Calculations on triclinic ZrTi₂O₆ (P1, no. 1) with r2SCAN yield a me* along a of 3.1 mₑ.
With r2SCAN+rVV10, we obtain for Fm-3m SrSe(100) on F-43m AlSb(100) an ideal work of separation of 0.72 J/m^2, a smallest cross-interface atomic separation of 2.53 Å and a dipole potential step across the interface of -2.11 eV.
With r2SCAN+rVV10, we obtain for cubic La₃Pd₃Bi₄ (I4̄3d, no. 220) an optical absorption per unit volume of a small spherical particle in water between 400 and 700 nm of 12 μm²/μm³ and an optical absorption per unit volume of a small spherical particle in water between 700 and 1350 nm of 7.7 μm²/μm³.
Calculations on orthorhombic Cs₂ZrAs₂ (Ibam, no. 72) with r2SCAN+rVV10 yield a calculated band-gap energy of 0.9 eV.
With r2SCAN, we obtain for Pt2Si (P-62m) an a-axis lattice constant of 6.475 Å, a c-axis length of 3.611 Å, a crystallographic density Dx of 15.89 g/cm3 and an average nearest-neighbor distance ⟨dNN⟩ of 2.410 Å. When it is measured, a = 6.44, c = 3.573 Å (Fe2P type) and the density is 16.271 g/cm³ (β, Fe2P type, X-ray density).
With r2SCAN, we obtain for monoclinic VCr₂Pd₈ (C2/m, no. 12) a density of electronic states at εF of 0.85 per eV per atom.
With r2SCAN+rVV10 with HSE06 band edges, we obtain for hexagonal YSi₂(101̄1) on top of SrMg₂As₂(0001) (remark: this method failed a lab check: a barrier's change between two metals on one substrate) a barrier height ΦBn of 1.22 eV and a barrier height ΦBp of 0.63 eV.
With r2SCAN, we obtain for 155Gd Mössbauer spectroscopy of tetragonal Gd₂Ge₂O₇ (P4₁2₁2, no. 92) a Gd Mössbauer isomer shift with respect to a source in SmPd₃ of 0.53 mm/s, a quadrupole coupling eQV_zz at the Gd site of 6.13 mm/s, a Vzz at the Gd nucleus of 13.9 ×10²¹ V/m² and an EFG asymmetry (Gd) of 0.96.
With r2SCAN+rVV10, we obtain for SnVO3F (Pnma) a total magnetic moment per atom of 0.0 Bohr magnetons per atom.
With r2SCAN shifted to the HSE06 gap, we obtain for orthorhombic AgPtGaO₄ (Imma, no. 74) an index of refraction for a-polarized light (589 nm) of 2.51, a refractive index nb at 589 nm of 2.70 and a refractive index n in the crystallographic c direction at λ = 589 nm of 2.57.
Calculations on orthorhombic ordered Sr₀.₂₅Ca₀.₇₅Te (Cmmm, no. 65) with r2SCAN+rVV10 yield a mean Bader atomic volume of strontium of 19.8 Å3, a mean Bader atomic volume of calcium of 15.0 Å3 and a mean Bader atomic volume of tellurium of 50.3 Å3.
With r2SCAN+rVV10, we obtain for Rb2YP2S7 (C2) a number of electrons in occupied 4p states per Rb atom of 6.0, a mean energy of the filled rubidium 4p states measured from the valence band edge of -10.08 eV, a number of electrons in occupied 4d states per Y atom of 1.7, a number of electrons in occupied 3p states per P atom of 2.9, a number of electrons in occupied 3p states per S atom of 4.7 and a mean energy of the filled sulfur 3p states measured from the valence band edge of -2.18 eV.